Calculated properties

When Co6HfZr2Si6 (C2/m) is calculated with GGA-PBEsol, the conventional cell volume (30 atoms) is 392.6 Å³ and the volume per atom is 13.09 Å³.